## RuCoSr3O6 (001) (C2/c), O-terminated, with SrCo beneath, from the bulk band edges
r2SCAN+U results
surface electron affinity χ: 2.56 eV

## InFrO2 (110) (I-42d), 20.2 Å slab
HSE06 hybrid DFT results
remark: doubtful: the cell may not be fully relaxed
surface electron affinity χ: 2.49 eV